First-principles data

tetragonal RuRh4Al5 (P4/mmm, tetragonal) by MS0 => formation energy -1.17 eV per atom
orthorhombic YMoO3 (Pnma, orthorhombic) by r2SCAN+U => magnetisation 0.00 T, lead of parallel spins over the best other order -59 meV per magnetic atom
triclinic C16H8F4I2N4 (P-1, triclinic) by r2SCAN+rVV10 => mean Bader basin volume (C) 9.8 Å³, mean Bader basin volume (H) 6.4 Å³, mean Bader basin volume (N) 14.3 Å³, mean Bader basin volume (I) 41.2 Å³, mean Bader basin volume (F) 14.7 Å³
rhombohedral NaTbSe2 (R-3m, rhombohedral) by r2SCAN+rVV10 => highest phonon frequency 224 cm-1, highest longitudinal phonon frequency at gamma 224 cm-1, mean phonon frequency 132 cm-1, Debye temperature of the mean phonon frequency 253 K, widest phonon gap 0 cm-1, zero point energy 24.5 meV/atom
tetragonal Zr2Ti5Co2Ni (P4/mbm, tetragonal) by r2SCAN meta-GGA => mean Bader charge (Zr) 0.61 e, mean Bader charge (Ti) 0.95 e, mean Bader charge (Co) -2.06 e, mean Bader charge (Ni) -1.83 e
Mo2TcSe4 (P-1) by r2SCAN meta-GGA => plasma frequency 0.68 eV, rms Fermi velocity 1.93 ×10⁵ m/s, resistivity times mean free path 243 ×10⁻¹⁶ Ω m², lowest plasma frequency 0.31 eV, highest plasma frequency 1.05 eV, resistivity times mean free path along best axis 112 ×10⁻¹⁶ Ω m²
tetragonal LaIr2GaSn (P4/nmm, tetragonal) by r2SCAN meta-GGA => permittivity at 633 nm (ε1) 2.1, permittivity at 633 nm (ε2) 20
tetragonal Na2Li(NH2)3 (P42/m, tetragonal), interstitial Li, in equilibrium with the phases into which the crystal would decompose by r2SCAN with HSE06 band edges => formation energy with Fermi level at valence band top (charge +1) -2.45 eV, formation energy with Fermi level at valence band top (charge 0) 1.51 eV
tetragonal YScZn (P4/nmm, tetragonal) by r2SCAN meta-GGA => largest atomic moment 0.34 μB, magnetisation 0.07 T, size of the spin polarisation at Fermi level 7 %, lead of parallel spins over the best other order 6 meV per magnetic atom
tetragonal CsSbClF3 (I-42m, tetragonal) by r2SCAN meta-GGA => mean Bader basin volume (Cs) 36.9 Å³, mean Bader basin volume (Sb) 20.0 Å³, mean Bader basin volume (Cl) 33.2 Å³, mean Bader basin volume (F) 16.9 Å³
orthorhombic ScTaO4 (Pnc2, orthorhombic), Zr on the Sc site, in the growth that favours it most by r2SCAN with HSE06 band edges (remark: further charges may be stable) => formation energy with Fermi level in mid gap -1.54 eV
triclinic MgGaAlTe3Se (P1, triclinic) by r2SCAN and r2SCAN+rVV10 => refractive indices for light polarised (at θ = 74° from z and φ = −97° from x) 2.555, refractive indices for light polarised (at θ = 72° from z and φ = −2° from x) 2.580, refractive indices for light polarised (at θ = 24° from z and φ = 133° from x) 2.642
In9Al3O2 (P-3m1) by DFT (PBEsol) => density of states within about 0.4 eV of the Fermi level 0.392 states/eV per atom
orthorhombic AgIn2SbTe2 (Cmc21, orthorhombic), 121Sb Mössbauer resonance by r2SCAN+rVV10 => isomer shift against InSb (Sb) -0.27 mm/s, quadrupole coupling (Sb) 13.39 mm/s, field gradient Vzz (Sb) -30.5 ×10²¹ V/m², field gradient's asymmetry (Sb) 0.29
monoclinic Ga2(SO4)(TeO3)(OH)2 (P21/m, monoclinic) by r2SCAN+rVV10 => energy above hull 0.0 meV/atom, cohesive energy 4.38 eV/atom, density 4.39 g/cm³, formation energy with spin-orbit coupling -1.575 eV/atom
rhombohedral ZrSHCl (R3m, rhombohedral) by PET-OMat-S+D3(BJ) (machine-learned potential) => formation energy -1.52 eV per atom
L12 NbRu3, -0.8% biaxial strain in the (111) plane by HSE06 hybrid DFT => lowest optical phonon at the zone centre (negative if imaginary) 136.1 cm⁻¹
monoclinic Hf2Ta3VC6 (C2/m, monoclinic), (100) facet, 14.1 Å film by DFT-LDA => work function 3.49 eV
trigonal InAl3SbAs3 (P3m1, trigonal) by PET-OMAD-S (machine-learned potential) => lowest optical phonon at the zone centre (negative if imaginary) 41.49 cm⁻¹
triclinic CaCo3Si4O12 (P1, triclinic) by r2SCAN+U => electrons per atom (filled shells, Co 3d) 7.2, band centre from the valence band top (filled shells, Co 3d) -2.60 eV, electrons per atom (filled shells, Si 3p) 0.9, band centre from the valence band top (filled shells, Si 3p) -5.61 eV, electrons per atom (filled shells, O 2p) 5.2, band centre from the valence band top (filled shells, O 2p) -3.85 eV
monoclinic LaRuH5 (P21/m, monoclinic) by r2SCAN meta-GGA => field gradient Vzz (La) 4.07 ×10²¹ V/m², field gradient's asymmetry (La) 0.34, quadrupole coupling size (La) 20.3 MHz, highest NQR line (La) 4.29 MHz, field gradient Vzz (Ru) -8.86 ×10²¹ V/m², field gradient's asymmetry (Ru) 0.37
rhombohedral La3Pd7Au2 (R-3m, rhombohedral) by r2SCAN meta-GGA => interband ε2 (3 eV) 15, interband ε2 (5 eV) 7.7
bilayer with MoxW1−xSe2 (x = 0.25) on top of HfSe2 by r2SCAN+rVV10 => binding energy 15.70 meV/Å², spacing 3.491 Å, interface dipole -0.081 eV
Cs3BeBr5 (I4/mcm) by r2SCAN+rVV10 => elastic constant (C11) 23.0 GPa, elastic constant (C12) 9.4 GPa, elastic constant (C13) 11.9 GPa, elastic constant (C33) 26.9 GPa, elastic constant (C44) 11.6 GPa, elastic constant (C66) 10.0 GPa